Simulation summary

| Formula | Space group | Theory | Remark | Result |
|---|---|---|---|---|
| YFe2Co3 | No. 191 | GGA-PBE | - | total magnetization 8.97 μB per formula unit |
| TaNbGe2As6 | No. 8 | r²SCAN+rVV10 | - | total spin moment per formula unit 0.00 μB |
| Na3PO2S2 | No. 62 | r²SCAN | - | net magnetic moment 0.00 μB/formula unit |
| rutile-type NiF2 | - | r²SCAN0 | - | net moment 0.00 μB/formula unit |
| Mo2SbS2 | No. 11 | r²SCAN | - | net magnetic moment 0.00 μB per formula unit |
| HfIrPt2 | Cmcm | r²SCAN | - | magnetic moment per formula unit 0.00 μB |
| LuNiAl2 | No. 63 | GGA-PBE | - | magnetic moment per formula unit 0.00 μB |
| Co4Cu | I4/m | r²SCAN | - | net magnetic moment 7.4 μB/formula unit |
| Ga2TeSe | No. 186 | r²SCAN+D4 | - | magnetic moment 0.00 μB per formula unit |
| CeHf2O6 | No. 136 | GGA-PBE | - | magnetic moment 0.00 μB/formula unit |
| Rb3AgU2Se6 | C2/m | r²SCAN+rVV10 | - | total magnetic moment 4.00 μB/formula unit |
| Ba3WO6 | No. 167 | r²SCAN | - | net magnetic moment 0.00 μB/formula unit |
| CeCu2In | Fm-3m | r²SCAN | the magnetic order is undecided | magnetic moment 0.87 μB per formula unit |
| ZnPtO3 | No. 161 | r²SCAN | - | total magnetic moment per formula unit 0.00 μB |
| MgMnPdAu | F-43m | r²SCAN | - | magnetic moment 0.00 μB per formula unit |
| Tc2MnGe | Fm-3m | r²SCAN | - | magnetic moment 0.00 μB/formula unit |
| LaScSe3 | No. 62 | r²SCAN+rVV10 | - | net magnetic moment 0.00 μB per formula unit |
| Cu4CoSi2S7 | No. 5 | LDA | not the ground state | magnetic moment 3.00 μB per formula unit |
| TiN | No. 187 | GGA-PBEsol | - | total spin moment per formula unit 0.44 μB |
| Fe4Ni5Pt3 | No. 2 | r²SCAN | - | magnetic moment 17.0 μB/formula unit |
| Ni2Pd4GaSi5 | No. 4 | r²SCAN | - | total magnetic moment 0.00 μB/formula unit |
| Hf3Ni4Bi4 | No. 121 | r²SCAN | - | net magnetic moment 0.00 μB/formula unit |
| CrVPt2Cd2 | No. 8 | r²SCAN | - | total magnetic moment 0.00 μB per formula unit |
| Ce6Pd6P17 | I-43m | r²SCAN | - | magnetic moment 6.44 μB per formula unit |
| ZrHgTl6 | P4mm | r²SCAN | - | magnetic moment 0.00 μB per formula unit |
| WRh | No. 123 | r²SCAN | - | net magnetic moment 0.00 μB per formula unit |
| tetragonal LiMnO2 | - | r²SCANh | - | net moment per formula unit 0.00 μB |
| LuCo3Si2 | No. 191 | GGA-PBE | - | total spin moment 0.00 μB per formula unit |
| Ba2CuPtO6 | P-3m1 | r²SCAN | - | total spin moment per formula unit 0.00 μB |
| Li2ZrBr6 | No. 70 | r²SCAN | - | total magnetic moment 0.00 μB per formula unit |
| SrFeNb2N4 | No. 63 | r²SCAN | - | net moment 0.00 μB/formula unit |
| Fe3Se5S | No. 10 | r²SCAN | - | magnetic moment per formula unit 0.00 μB |